First-principles data

| Compound | Symmetry | Method | Harmonic heat capacity at 298 K by r2SCAN [J/(mol K)] |
|---|---|---|---|
| Fe2Co7Al2B8 | I-4m2 | r²SCAN, harmonic, at constant volume | 348 |